| compound | space group | case | functional | remark | result |
|---|---|---|---|---|---|
| Hf6Fe5Rh intermetallic | Immm, #71 | - | r2SCAN | - | main component Vzz of the EFG tensor at Rh -1.65 ×10²¹ V/m²; asymmetry parameter η of the Rh EFG tensor 0.63 |
| Pd7Se4 (palladium selenide) | P2_12_12, #18 | - | r2SCAN | - | Pd 4d contribution to N(EF) in states per eV per Pd atom 0.39; Se 4p contribution to N(EF) in states per eV per Se atom 0.39 |
| Y4Si2O7S3 | I4_1/amd, #141 | Y vacancy (VY), Wyck. 16h, x/a = 0, y/b = 0.01, z/c = 0.34 | r²SCAN with HSE06 band edges | further charges may be stable | transition level ε(+/2−) measured from the VBM 0.73 eV; transition level ε(+/2−) measured down from the CBM 2.80 eV; transition level ε(2−/3−) measured from the VBM 1.14 eV; transition level ε(2−/3−) measured down from the CBM 2.39 eV |
| TiMoC2 (titanium molybdenum carbide) | R-3m, #166 | - | r2SCAN | - | atomic volume 10.2 Å³/atom |
| Y2Rh2Zn intermetallic | C2/c, #15 | - | r2SCAN | - | g(EF) 0.51 per eV per atom |
| B2 ScCu | Pm-3m, #221 | - | PBE | - | formation energy from the elements -0.29 eV per atom |
| Cr2Ru5 intermetallic | C2/c, #15 | - | r2SCAN | - | g(EF) 0.93 per eV per atom |
| MgHf2In3 intermetallic | Cmmm, #65 | - | r2SCAN | - | reflectance (λ = 450 nm) 58 %; reflectance (λ = 550 nm) 53 %; reflectance (λ = 633 nm) 52 %; reflectance (λ = 650 nm) 52 % |